{"formula": "tetragonal LaSbOTe2", "sg": "P4/nmm", "xc": "r2SCAN+rVV10", "absolute value of the nuclear quadrupole coupling constant of antimony [MHz]": 73.5, "highest Sb NQR frequency [MHz]": 22.0, "electric field gradient Vzz at O [×10²¹ V/m²]": 0.47, "oxygen electric field gradient (EFG) asymmetry parameter": 0.00, "absolute value of the nuclear quadrupole coupling constant of oxygen [MHz]": 0.292, "highest O NQR frequency [MHz]": 0.088}
{"formula": "SrCuScTeS2", "sg": "Cmcm", "xc": "r²SCAN", "absolute value of the nuclear quadrupole coupling constant of copper [MHz]": 14.6, "highest Cu NQR frequency [MHz]": 7.45, "electric field gradient Vzz at Sc [×10²¹ V/m²]": 1.62, "scandium electric field gradient (EFG) asymmetry parameter": 0.73, "absolute value of the nuclear quadrupole coupling constant of scandium [MHz]": 8.63, "highest Sc NQR frequency [MHz]": 1.74}